Computed values

rhombohedral CsLaS2 (space group R-3m, No. 166) | r2SCAN50 | cell volume V (hexagonal axes, Z = 3) 390.2 Å³
triclinic SrCaMn(PO4)2 (space group P-1, No. 2) | r2SCAN+U | cell volume V (26 atoms) 335.1 Å³
orthorhombic Ca(VO)2(PO4)2 (space group Fdd2, No. 43) | r2SCAN+U | cell volume V (120 atoms) 1331 Å³
monoclinic CdZn4O5 (space group Cm, No. 8) | DFT-PBE | cell volume V 262.3 Å³ | number of formula units Z 2